Calculated properties

Compound; Symmetry; Functional; Computed least direct gap [eV]; Computed band gap with spin-orbit coupling [eV]
Ba3Ti2O7; Fmm2, No. 42; HSE06; 4.04; 3.88